compound & space group & method & holes' distance to the next band at their edge [eV] \\
\hline
MgBe₂Se₃ & Cmc2₁, No. 36 & a calculation of effective masses (r2SCAN on HSE06's structure, without spin-orbit coupling) & 0.02 \\